At the r2SCAN level, SrMgAg2Al (I-4m2) shows a states at the Fermi level per eV per atom of its element (Sr 4d) of 0.77, a states at the Fermi level per eV per atom of its element (Ag 4d) of 0.057 and a states at the Fermi level per eV per atom of its element (Al 3p) of 0.92.